crystal  symmetry  theory  result
CuFeBr2Cl2  P1  r²SCAN+U+rVV10  Cu 3d orbital occupancy per atom 9.7; copper 3d band centre (filled states only, valence band top at zero) -0.76 eV; Fe 3d orbital occupancy per atom 6.0; iron 3d band centre (filled states only, valence band top at zero) -6.23 eV; Br 4p orbital occupancy per atom 5.5; bromine 4p band centre (filled states only, valence band top at zero) -2.84 eV
Ga2AgBaSi  No. 44  r²SCAN  Ba 5p orbital occupancy per atom 5.9; centre of gravity of the occupied Ba 5p states with respect to the Fermi energy -13.44 eV; Ag 4d orbital occupancy per atom 9.8; centre of gravity of the occupied Ag 4d states with respect to the Fermi energy -5.15 eV; Ga 4s orbital occupancy per atom 1.2; centre of gravity of the occupied Ga 4s states with respect to the Fermi energy -6.46 eV